{"formula": "Ag6SnSb", "sg": "Pmm2, No. 25", "xc": "DFT (r2SCAN)", "cell volume V (Z = 1) [Å³]": 153.0}
{"formula": "RbPb2Cl5", "sg": "P2_1/c, No. 14", "xc": "DFT-PBEsol", "cell volume V [Å³]": 882.2, "number of formula units Z": 4, "volume per atom [Å³]": 27.57}
{"formula": "Ag2UCl6", "sg": "P-6, No. 174", "xc": "r2SCAN+rVV10", "cell volume V [Å³]": 196.1, "number of formula units Z": 1}
{"formula": "Fe2Pt3Co", "sg": "C2/m, No. 12", "xc": "PET-OMat-S (machine-learned potential)", "cell volume V (12 atoms) [Å³]": 166.1}
{"formula": "PrN2", "sg": "I4/mmm, No. 139", "xc": "DFT (r2SCAN)", "cell volume V [Å³]": 83.70, "number of atoms in the cell": 6}
{"formula": "Rb2MnVS4", "sg": "Fddd", "xc": "r2SCAN+rVV10", "cell volume V [Å³]": 1740, "number of atoms in the cell": 64, "volume per atom [Å³]": 27.18}
{"formula": "trigonal SbI3", "xc": "DFT-PBE", "cell volume V (hexagonal axes) [Å³]": 1184, "number of formula units Z": 6}
{"formula": "Mg3Zn3SiO8", "sg": "C2/m, No. 12", "xc": "SevenNet-l3i5 (machine-learned potential)", "cell volume V [Å³]": 307.9, "number of formula units Z": 2, "volume per atom [Å³]": 10.26}
{"formula": "CsBC2F8", "sg": "P2_1/m, No. 11", "xc": "DFT (r2SCAN)", "cell volume V (Z = 2) [Å³]": 352.6}
{"formula": "antifluorite Na2S", "sg": "Fm-3m", "xc": "DFT-PBEsol", "cell volume V [Å³]": 274.8, "number of atoms in the cell": 12}
{"formula": "Zr3Pb", "sg": "Cmcm, No. 63", "xc": "DFT (r2SCAN)", "cell volume V (16 atoms) [Å³]": 365.6}
{"formula": "MgScB4", "sg": "Immm, No. 71", "xc": "optB88-vdW", "cell volume V [Å³]": 119.0, "number of atoms in the cell": 12}
{"formula": "In2AlGaN3P", "sg": "Cm, No. 8", "xc": "PET-MAD-S 1.6 (machine-learned potential)", "cell volume V (Z = 2) [Å³]": 242.9}
{"formula": "ScTaO3(SO4)", "sg": "C2/c, No. 15", "xc": "r2SCAN+rVV10", "cell volume V [Å³]": 974.4, "number of formula units Z": 8, "volume per atom [Å³]": 12.18}
{"formula": "ordered NaCl0.8Br0.2", "sg": "R-3m, No. 166", "xc": "DFT-PBE", "cell volume V (hexagonal axes, 30 atoms) [Å³]": 730.1, "volume per atom [Å³]": 24.34}
{"formula": "BaAuP", "sg": "P6_3/mmc, No. 194", "xc": "DFT (r2SCAN)", "cell volume V (6 atoms) [Å³]": 154.8}
{"formula": "Ta2AgCu", "sg": "P4mm", "xc": "DFT-PBEsol", "cell volume V (4 atoms) [Å³]": 64.22, "volume per atom [Å³]": 16.05}
{"formula": "Sr9B8O2N12S5", "sg": "C2, No. 5", "xc": "r2SCAN+rVV10", "cell volume V [Å³]": 1207, "number of atoms in the cell": 72}
{"formula": "trigonal Se", "sg": "P3_221, No. 154", "xc": "PET-OMat-S+D3(BJ) (machine-learned potential)", "cell volume V (3 atoms) [Å³]": 75.87}
{"formula": "V4Ir7Si2", "sg": "Pbam, No. 55", "xc": "DFT-PBE", "cell volume V (Z = 2) [Å³]": 367.6}
{"formula": "PbMg(TeO3)2", "sg": "P212121", "xc": "DFT (r2SCAN)", "cell volume V [Å³]": 655.6, "number of atoms in the cell": 40}
{"formula": "CsK2Mn3F9", "sg": "P63/mmc", "xc": "PBE+U", "cell volume V (30 atoms) [Å³]": 499.5}
{"formula": "ordered Cs0.5Rb0.5Au", "sg": "P4/mmm, No. 123", "xc": "PET-MAD-S 1.6 (machine-learned potential)", "cell volume V (4 atoms) [Å³]": 145.4}
{"formula": "Li7SbO6", "sg": "R3, No. 146", "xc": "PET-OMAD-S+D3(BJ) (machine-learned potential)", "cell volume V (hexagonal axes) [Å³]": 373.8, "number of atoms in the cell": 42, "volume per atom [Å³]": 8.899}
{"formula": "LaAgSe", "sg": "P4/nmm, No. 129", "xc": "DFT-PBEsol", "cell volume V [Å³]": 159.1, "number of atoms in the cell": 6}
{"formula": "RaAs2O6", "sg": "P-31m, No. 162", "xc": "PET-MAD-S 1.6 (machine-learned potential)", "cell volume V (9 atoms) [Å³]": 126.1}
{"formula": "W6ZnSi", "sg": "Pm-3, No. 200", "xc": "DFT-PBEsol", "cell volume V (Z = 1) [Å³]": 118.7}
{"formula": "LaSnTe3", "sg": "P21/c", "xc": "DFT-PBEsol", "cell volume V [Å³]": 612.6, "number of formula units Z": 4, "volume per atom [Å³]": 30.63}
{"formula": "Al6Si5", "sg": "R-3c", "xc": "MS-B86bl", "cell volume V (hexagonal axes, 66 atoms) [Å³]": 1278}
{"formula": "Ca3MgSc2Ag6", "sg": "I4mm, No. 107", "xc": "PET-OMAD-S (machine-learned potential)", "cell volume V (24 atoms) [Å³]": 514.1}
{"formula": "LaBiAl2O6", "sg": "P4/nbm, No. 125", "xc": "DFT-PBE", "cell volume V [Å³]": 222.3, "number of formula units Z": 2}
{"formula": "ICl", "sg": "P2_1/c, No. 14", "xc": "hybrid DFT (HSE06)", "remark": "it relaxed far from the starting structure", "cell volume V [Å³]": 728.6, "number of atoms in the cell": 16, "volume per atom [Å³]": 45.54}